Calculations on Pt4GeS4Se [R3m] with PET-OMat-S (machine-learned potential) yield a cell volume (hexagonal axes) of 512.9 Å³, a number of atoms in the cell of 30 and a volume per atom of 17.10 Å³.

With rVV10, we obtain for urea phase IV (CH4N2O) a cell volume V (16 atoms) of 134.2 Å³.

Calculations on tetragonal ThPoTe3 [P4/nmm, no. 129] with rev-vdW-DF2 yield a volume of the unit cell (10 atoms) of 329.8 Å³ and a volume per atom of 32.98 Å³.

Calculations on Sc3GaN4 [I4/mmm] with PBE yield a unit cell volume of 178.3 Å³ and a number of atoms in the cell of 16.